[r2SCAN+U] rhombohedral CrInF6 [#148], absolute temperature 600 K: frequency ω at which the normalized cumulative κ_L of 100 nm grains reaches 50% = 62 cm^-1, frequency ω at which the normalized cumulative κ_L of 100 nm grains reaches 90% = 213 cm^-1
[r²SCAN] trigonal IrFeBiO6 [#163]: DOS at the Fermi level (SOC included) = 0.37 per eV per atom
[r²SCAN] Ti3GeC [Cmcm]: formation enthalpy = -0.86 eV atom⁻¹
[r²SCAN] hexagonal Al13Pt9Sr4 [#187]: hyperbolic bandwidth = 0.00 eV, average interband ε₂ between 800 and 2500 nm = 46